{"formula": "hexagonal CePdSi", "sg": "P6₃/mmc, hexagonal", "xc": "r2SCAN", "volume of the conventional unit cell [Å³]": 127.7, "number of atoms in the cell": 6}
{"formula": "tetragonal Mo₄B", "sg": "P4/nbm, tetragonal", "xc": "r2SCAN", "volume of the conventional unit cell (Z = 2) [Å³]": 140.6}
{"formula": "trigonal Sc₂GaN₃", "sg": "P3̄m1, trigonal", "xc": "PET-MAD-S 1.6 (machine-learned potential)", "volume of the conventional unit cell [Å³]": 63.79, "number of formula units Z": 1}
{"formula": "monoclinic Na₃C₆S", "sg": "P2₁/m, monoclinic", "xc": "PBEsol", "volume of the conventional unit cell (20 atoms) [Å³]": 251.6}
{"formula": "orthorhombic LiAg₂PO₄", "sg": "Pmn2₁, orthorhombic", "xc": "HSE06", "volume of the conventional unit cell (16 atoms) [Å³]": 202.7}
{"formula": "monoclinic La₂Ag₃Zn", "sg": "Cm, monoclinic", "xc": "PET-OMat-S (machine-learned potential)", "volume of the conventional unit cell [Å³]": 290.4, "number of formula units Z": 2, "volume per atom [Å³]": 24.20}
{"formula": "tetragonal MgRuSn₄", "sg": "I4/mcm, tetragonal", "xc": "rev-vdW-DF2", "volume of the conventional unit cell [Å³]": 524.2, "number of formula units Z": 4}
{"formula": "Nb2TcRhAs2", "sg": "Pmn21", "xc": "r2SCAN", "volume of the conventional unit cell [Å³]": 186.1, "number of atoms in the cell": 12}
{"formula": "LaSmAl", "sg": "Pnma", "xc": "r2SCAN", "volume of the conventional unit cell [Å³]": 352.1, "number of atoms in the cell": 12}
{"formula": "monoclinic Mn₅Fe₂", "sg": "C2/c, monoclinic", "xc": "PBEsol", "volume of the conventional unit cell [Å³]": 284.4, "number of atoms in the cell": 28, "volume per atom [Å³]": 10.16}
{"formula": "orthorhombic Cs₃TaSe₄", "sg": "Pnma, orthorhombic", "xc": "HSE06", "volume of the conventional unit cell [Å³]": 1320, "number of atoms in the cell": 32}
{"formula": "In3Al3N4P2", "sg": "P3m1", "xc": "r2SCAN", "volume of the conventional unit cell (12 atoms) [Å³]": 193.5}
{"formula": "rhombohedral Ta₃WO₆", "sg": "R3, rhombohedral", "xc": "HSE06", "volume of the conventional unit cell (hexagonal axes) [Å³]": 335.1, "number of atoms in the cell": 30, "volume per atom [Å³]": 11.17}
{"formula": "monoclinic Li₂Cu₂In₈AsP₃S₈", "sg": "Pm, monoclinic", "xc": "PET-OMat-S (machine-learned potential)", "volume of the conventional unit cell [Å³]": 575.0, "number of formula units Z": 1}
{"formula": "2H-WSe₂", "sg": "P6₃/mmc, hexagonal", "xc": "optB88-vdW", "volume of the conventional unit cell (6 atoms) [Å³]": 126.8}
{"formula": "trigonal In₂GaNSb₂", "sg": "P3m1, trigonal", "xc": "MACE-MPA-0 (machine-learned potential)", "volume of the conventional unit cell (Z = 2) [Å³]": 320.5}
{"formula": "tetragonal SrHfO₃", "sg": "I4/mcm, tetragonal", "xc": "PBE", "volume of the conventional unit cell (20 atoms) [Å³]": 277.6, "volume per atom [Å³]": 13.88}
{"formula": "cubic NdB₆", "sg": "Pm3̄m, cubic", "xc": "RPBE", "volume of the conventional unit cell [Å³]": 72.10, "number of formula units Z": 1, "volume per atom [Å³]": 10.30}
{"formula": "ZnSn2Cl6", "sg": "P2/c", "xc": "r2SCAN+rVV10", "volume of the conventional unit cell [Å³]": 502.9, "number of atoms in the cell": 18}
{"formula": "Ba3ZrSn2O9", "sg": "P-3m1", "xc": "r2SCAN", "volume of the conventional unit cell [Å³]": 215.1, "number of formula units Z": 1, "volume per atom [Å³]": 14.34}
{"formula": "KH3F4", "sg": "R-3c", "xc": "PET-MAD-S 1.6 (machine-learned potential)", "remark": "doubtful: it relaxed to a cell whose proportions differ from the given one's by over 8%", "volume of the conventional unit cell (hexagonal axes) [Å³]": 551.4, "number of formula units Z": 6, "volume per atom [Å³]": 11.49}
{"formula": "monoclinic MgCd₂STeSe", "sg": "C2/c, monoclinic", "xc": "r2SCAN", "volume of the conventional unit cell [Å³]": 560.3, "number of atoms in the cell": 24, "volume per atom [Å³]": 23.34}
{"formula": "B2 TlBr", "xc": "r2SCAN", "volume of the conventional unit cell (2 atoms) [Å³]": 63.79}
{"formula": "trigonal In₃Ga₃N₅As", "sg": "P3m1, trigonal", "xc": "PBEsol", "volume of the conventional unit cell (Z = 1) [Å³]": 181.5}
{"formula": "RuCu11", "sg": "C2/m", "xc": "PET-OMat-S (machine-learned potential)", "volume of the conventional unit cell (24 atoms) [Å³]": 289.2}
{"formula": "Zr2MoO6", "sg": "P-1", "xc": "r2SCAN+rVV10", "volume of the conventional unit cell [Å³]": 218.5, "number of atoms in the cell": 18}
{"formula": "orthorhombic Li₇Cu", "sg": "Cmmm, orthorhombic", "xc": "r2SCAN", "volume of the conventional unit cell (16 atoms) [Å³]": 291.7}
{"formula": "orthorhombic BiSbSe₃", "sg": "Pnma, orthorhombic", "xc": "PET-OMat-S+D3(BJ) (machine-learned potential)", "volume of the conventional unit cell [Å³]": 536.5, "number of formula units Z": 4}
{"formula": "rhombohedral Pt₂AuCu", "sg": "R3̄m, rhombohedral", "xc": "EAM (force field)", "volume of the conventional unit cell (hexagonal axes, Z = 3) [Å³]": 174.4}
{"formula": "rhombohedral BeHg₄S₃Te₂", "sg": "R3m, rhombohedral", "xc": "r2SCAN", "volume of the conventional unit cell (hexagonal axes, Z = 3) [Å³]": 812.8, "volume per atom [Å³]": 27.09}
{"formula": "trigonal CdHg₂SeTe₂", "sg": "P3m1, trigonal", "xc": "r2SCAN+D3(BJ)", "volume of the conventional unit cell [Å³]": 196.8, "number of atoms in the cell": 6, "volume per atom [Å³]": 32.81}
{"formula": "tetragonal ordered ZnCuAs₀.₇₅P₀.₂₅", "sg": "I4mm, tetragonal", "xc": "PBEsol", "volume of the conventional unit cell [Å³]": 355.9, "number of atoms in the cell": 24, "volume per atom [Å³]": 14.83}